{"compound": "natisite-type TiNa2GeO5", "method": "derived from HSE06, and from the study of self-trapping (r2SCAN, with the carrier's self-interaction removed), with any spin-orbit correction", "calculated band gap, with any spin-orbit shift, less the depth of the self-trapped hole's level [eV]": 3.73}